When 77Ta₂O₅–23TeO₂ glass (mol%) is calculated with r2SCAN+rVV10 (remark: a learned potential made the glass), the minimum thermal conductivity κ_min at 300 K from the Cahill model is 0.69 W m⁻¹ K⁻¹, the glass-limit thermal conductivity from Cahill's formula for T ≫ Θ_D is 0.73 W m⁻¹ K⁻¹, the longitudinal elastic wave speed is 3.65 km/s and the shear wave velocity is 2.09 km/s.
We ran r2SCAN+rVV10 on 64.2SnO₂–21.2In₂O₃–14.5ZnO glass (mol%) (remark: a learned potential made the glass) and found that its minimum thermal conductivity κ_min at 300 K from the Cahill model is 0.94 W m⁻¹ K⁻¹, its glass-limit thermal conductivity from Cahill's formula for T ≫ Θ_D is 1.1 W m⁻¹ K⁻¹, its longitudinal elastic wave speed is 5.15 km/s and its shear wave velocity is 2.60 km/s.
When 72SiO₂–14.3B₂O₃–13.7ZnO glass (mol%) is calculated with r2SCAN+rVV10 (remark: a learned potential made the glass; the cells have voids), the minimum thermal conductivity κ_min at 300 K from the Cahill model is 0.94 W m⁻¹ K⁻¹, the glass-limit thermal conductivity from Cahill's formula for T ≫ Θ_D is 1.0 W m⁻¹ K⁻¹, the longitudinal elastic wave speed is 4.96 km/s and the shear wave velocity is 2.98 km/s.
We ran r2SCAN+rVV10 on amorphous Zr54Hf27Al19 oxide (remark: a learned potential made the glass) and found that its minimum thermal conductivity κ_min at 300 K from the Cahill model is 1.0 W m⁻¹ K⁻¹, its glass-limit thermal conductivity from Cahill's formula for T ≫ Θ_D is 1.2 W m⁻¹ K⁻¹, its longitudinal elastic wave speed is 5.58 km/s and its shear wave velocity is 2.93 km/s.
When 64.5SiO₂–26.2GeO₂–9.3Al₂O₃ glass (mol%) is calculated with r2SCAN+rVV10 (remark: a learned potential made the glass), the minimum thermal conductivity κ_min at 300 K from the Cahill model is 0.95 W m⁻¹ K⁻¹, the glass-limit thermal conductivity from Cahill's formula for T ≫ Θ_D is 1.1 W m⁻¹ K⁻¹, the longitudinal elastic wave speed is 5.23 km/s and the shear wave velocity is 3.15 km/s.
When 38.9In₂O₃–36.1SnO₂–25SiO₂ glass (mol%) is calculated with r2SCAN+rVV10 (remark: a learned potential made the glass), the minimum thermal conductivity κ_min at 300 K from the Cahill model is 0.93 W m⁻¹ K⁻¹, the glass-limit thermal conductivity from Cahill's formula for T ≫ Θ_D is 1.0 W m⁻¹ K⁻¹, the longitudinal elastic wave speed is 5.23 km/s and the shear wave velocity is 2.58 km/s.
When Hf₀.₆₇Y₀.₃₃O₁.₂₈₉N₀.₃₆₄ glass is calculated with r2SCAN+rVV10 (remark: a learned potential made the glass), the minimum thermal conductivity κ_min at 300 K from the Cahill model is 0.88 W m⁻¹ K⁻¹, the glass-limit thermal conductivity from Cahill's formula for T ≫ Θ_D is 0.97 W m⁻¹ K⁻¹, the longitudinal elastic wave speed is 4.84 km/s and the shear wave velocity is 2.50 km/s.
We ran r2SCAN+rVV10 on an amorphous solid of 12.2% Y2O3, 22.0% Al2O3, 65.8% SiO2 by moles (remark: a learned potential made the glass) and found that its minimum thermal conductivity κ_min at 300 K from the Cahill model is 1.1 W m⁻¹ K⁻¹, its glass-limit thermal conductivity from Cahill's formula for T ≫ Θ_D is 1.3 W m⁻¹ K⁻¹, its longitudinal elastic wave speed is 6.17 km/s and its shear wave velocity is 3.50 km/s.
We ran r2SCAN+rVV10 on 51.5Al₂O₃–48.5SiO₂ glass (mol%) (remark: a learned potential made the glass) and found that its minimum thermal conductivity κ_min at 300 K from the Cahill model is 1.3 W m⁻¹ K⁻¹, its glass-limit thermal conductivity from Cahill's formula for T ≫ Θ_D is 1.6 W m⁻¹ K⁻¹, its longitudinal elastic wave speed is 7.21 km/s and its shear wave velocity is 4.03 km/s.
When 81SiO₂–10.1B₂O₃–8.9La₂O₃ glass (mol%) is calculated with r2SCAN+rVV10 (remark: a learned potential made the glass), the minimum thermal conductivity κ_min at 300 K from the Cahill model is 0.86 W m⁻¹ K⁻¹, the glass-limit thermal conductivity from Cahill's formula for T ≫ Θ_D is 0.94 W m⁻¹ K⁻¹, the longitudinal elastic wave speed is 4.51 km/s and the shear wave velocity is 2.75 km/s.
We ran r2SCAN+rVV10 on Ge₃₈Sn₅Se₅₇ glass (remark: a learned potential made the glass; its conductivities tend to be high) and found that its minimum thermal conductivity κ_min at 300 K from the Cahill model is 0.32 W m⁻¹ K⁻¹, its glass-limit thermal conductivity from Cahill's formula for T ≫ Θ_D is 0.32 W m⁻¹ K⁻¹, its longitudinal elastic wave speed is 2.56 km/s and its shear wave velocity is 1.38 km/s.
When 55.1Al₂O₃–31.8Sc₂O₃–13.1HfO₂ glass (mol%) is calculated with r2SCAN+rVV10 (remark: a learned potential made the glass), the minimum thermal conductivity κ_min at 300 K from the Cahill model is 1.3 W m⁻¹ K⁻¹, the glass-limit thermal conductivity from Cahill's formula for T ≫ Θ_D is 1.6 W m⁻¹ K⁻¹, the longitudinal elastic wave speed is 6.95 km/s and the shear wave velocity is 3.74 km/s.
When B₅₅Si₂₈H₁₇ glass (1.849 g/cm3) is calculated with r2SCAN+rVV10 (remark: a learned potential made the glass), the minimum thermal conductivity κ_min at 300 K from the Cahill model is 1.4 W m⁻¹ K⁻¹, the glass-limit thermal conductivity from Cahill's formula for T ≫ Θ_D is 1.8 W m⁻¹ K⁻¹, the longitudinal elastic wave speed is 7.69 km/s and the shear wave velocity is 4.70 km/s.
We ran r2SCAN+rVV10 on 66.7In₂O₃–33.3SiO₂ glass (mol%) (remark: a learned potential made the glass) and found that its minimum thermal conductivity κ_min at 300 K from the Cahill model is 0.88 W m⁻¹ K⁻¹, its glass-limit thermal conductivity from Cahill's formula for T ≫ Θ_D is 0.97 W m⁻¹ K⁻¹, its longitudinal elastic wave speed is 4.92 km/s and its shear wave velocity is 2.42 km/s.